ZrSe3 [P21/m] was studied in r2SCAN+D3, where its unit cell volume equals 191.8 Å³ and its number of formula units Z equals 2.
Within r2SCAN+D3, Li3VO4 [I-42m] is found to have a unit cell volume of 164.5 Å³ and a number of atoms in the cell of 16.